First-principles data

According to r²SCAN, Ga1 Rh6 Ru1 (P4/mmm) has an energy above hull of 9 meV/atom, a cohesive energy of 5.40 eV/atom, a states at Fermi level of 0.72 per eV per atom, an unenhanced Sommerfeld coefficient of 13.52 mJ/(mol K²) and a density of 11.93 g/cm³. At the PBEsol+DMFT level, Ge1 Mn1 Mo1 V1 (F-43m) (remark: not the ground state) shows an electronic heat capacity coefficient γ of 21.072 mJ/(mol K²). According to r²SCAN, BaRh5As3 (Cmcm) has an energy above hull of 14 meV/atom, a cohesive energy of 4.89 eV/atom, a states at Fermi level of 0.45 per eV per atom, an unenhanced Sommerfeld coefficient of 9.54 mJ/(mol K²) and a density of 9.09 g/cm³. According to PBEsol+DMFT, the (100) surface of MnAgZn (P4/nmm) (4.2 Å film) (remark: doubtful: the cell's symmetry or starting geometry may have kept it from a lower structure) has an electronic heat capacity coefficient γ of 19.752 mJ/(mol K²). According to harmonic phonons (r2SCAN+U, with PBEsol+U's Born charges), SrV4O9 (P4/n) has a ratio of the lowest phonon gap's upper edge to its lower (1 if there is no gap) by r2SCAN+U of 1.39, a zero-point energy by r2SCAN+U of 74.1 meV per atom, a vibrational entropy at 298 K by r2SCAN+U of 259 J/(mol K) and a harmonic heat capacity at 298 K by r2SCAN+U of 255 J/(mol K). According to PBEsol+DMFT, MgIrNiIn (F-43m) has an electronic heat capacity coefficient γ of 6.184 mJ/(mol K²). According to r2SCAN+rVV10, Cu2AlBr6 (Ibam) has an energy above hull of 40 meV/atom, a cohesive energy of 3.06 eV/atom, a states at Fermi level of 0.59 per eV per atom, an unenhanced Sommerfeld coefficient of 12.51 mJ/(mol K²) and a density of 4.06 g/cm³. At the r²SCAN level, Sc4PtC2 (Cmcm) shows an energy above hull of 69 meV/atom, a cohesive energy of 6.05 eV/atom, a states at Fermi level of 0.62 per eV per atom, an unenhanced Sommerfeld coefficient of 10.15 mJ/(mol K²), a density of 5.86 g/cm³ and a formation energy with spin-orbit coupling of -0.754 eV/atom. According to r²SCAN, antiperovskite Mn3AgN has an energy above hull of 0.0 meV/atom, a cohesive energy of 3.79 eV/atom, a states at Fermi level of 0.25 per eV per atom, an unenhanced Sommerfeld coefficient of 2.95 mJ/(mol K²) and a density of 7.31 g/cm³. According to r²SCAN, Co3 In1 Ti2 (P-3m1) has an energy above hull of 12 meV/atom, a cohesive energy of 4.64 eV/atom, a states at Fermi level of 0.35 per eV per atom, an unenhanced Sommerfeld coefficient of 4.92 mJ/(mol K²) and a density of 7.83 g/cm³. According to r²SCAN, Ga1 Ir2 Li2 Si1 Ti2 (P-4m2) has an energy above hull of 0.0 meV/atom, a cohesive energy of 5.09 eV/atom, a states at Fermi level of 0.93 per eV per atom, an unenhanced Sommerfeld coefficient of 17.60 mJ/(mol K²), a density of 9.05 g/cm³ and a formation energy with spin-orbit coupling of -0.804 eV/atom. At the r2SCAN+rVV10 level, amorphous Zn20.4Si12.5In8.7O58.4 (remark: a learned potential made the glass) shows a vibrational entropy at 300 K of 2.42 k_B per atom and a zero-point energy of 75.0 meV/atom. At the r²SCAN level, La2 Ni4 Pt1 Sb3 (P-4m2) shows an energy above hull of 51 meV/atom, a cohesive energy of 4.70 eV/atom, a states at Fermi level of 0.69 per eV per atom, an unenhanced Sommerfeld coefficient of 16.2 mJ/(mol K²), a density of 9.17 g/cm³ and a formation energy with spin-orbit coupling of -0.714 eV/atom. At the PBEsol+DMFT level, Co9 Cu1 Ti1 W1 (R3m) (uniaxial strain ∥ [1-100]: -0.75%) shows an electronic heat capacity coefficient γ of 94.15 mJ/(mol K²). According to r²SCAN, Mg1 Sc2 Sn1 (P4/mmm) has a lowest optical phonon at the zone centre (negative if imaginary) of 139.2 cm⁻¹, a mean linear thermal expansion coefficient at 300 K of 13.16 10⁻⁶/K, a mean Grüneisen parameter at 300 K of 1.468, a heat capacity at constant pressure at 300 K of 98.32 J/(mol K) and an entropy at 298.15 K of 133.72 J/(mol K). According to r²SCAN, UCuGa (P63/mmc) has an energy above hull of 0.0 meV/atom, a cohesive energy of 4.29 eV/atom, a states at Fermi level of 0.81 per eV per atom, an unenhanced Sommerfeld coefficient of 5.73 mJ/(mol K²), a density of 11.66 g/cm³ and a formation energy with spin-orbit coupling of -0.221 eV/atom.